Computed values

When Pb2HfNbO6 (Pmm2) is calculated with MACE-MPA-0 (machine-learned potential), the unit-cell volume is 144.6 Å³ and the number of formula units Z is 1.
When tantalum diselenide (TaSe2) (#164) is calculated with r²SCAN+D4, the unit-cell volume is 277.7 Å³, the number of atoms in the cell is 12 and the volume per atom is 23.14 Å³.
We ran PET-OMat-S (machine-learned potential) on MoWSb2 (#164) and found that its unit-cell volume is 86.74 Å³ and its number of formula units Z is 1.
When V4GaAlN2 (#187) is calculated with OFR2, the unit-cell volume is 91.30 Å³ and the number of formula units Z is 1.
We ran rVV10 on Bi4Se4IBr3 (#8) and found that its unit-cell volume is 802.7 Å³ and its number of formula units Z is 2.
We ran r²SCAN on TiTaNi2Al4 (#25) and found that its unit-cell volume (Z = 1) is 114.5 Å³.
When CdZn2STe2 (#21) is calculated with PET-OMat-S (machine-learned potential), the unit-cell volume is 304.0 Å³ and the number of atoms in the cell is 12.
When TiNb4Mo5 (#123) is calculated with PBEsol, the unit-cell volume is 160.7 Å³ and the number of atoms in the cell is 10.
When Hf3TaS6Te2 (#12) is calculated with rVV10, the unit-cell volume is 585.1 Å³ and the number of formula units Z is 2.
We ran r²SCAN+rVV10 on In2HfGeTe6 (#143) and found that its unit-cell volume is 1944 Å³ and its number of formula units Z is 6.
When cubic cadmium telluride is calculated with LDA, the unit-cell volume (Z = 4) is 260.8 Å³.
When SbAgSn2Bi2 (#187) is calculated with PET-OMat-S (machine-learned potential), the unit-cell volume (Z = 1) is 168.7 Å³.
When Cd2ZnS2Se (#119) is calculated with Stillinger-Weber (force field), the unit-cell volume (Z = 2) is 286.3 Å³.
We ran PBE on wurtzite indium arsenide (#186) and found that its unit-cell volume is 118.6 Å³ and its number of formula units Z is 2.
We ran r²SCAN on half-Heusler YNiBi and found that its unit-cell volume (12 atoms) is 268.0 Å³.
We ran r²SCAN on ordered HfGa1.5Al0.5 (#65) and found that its unit-cell volume (12 atoms) is 206.5 Å³ and its volume per atom is 17.21 Å³.